Calculated properties

According to DFT (r2SCAN), BiAuRa in #187 has a cell volume V (3 atoms) of 105.5 Å³ and a volume per atom of 35.17 Å³.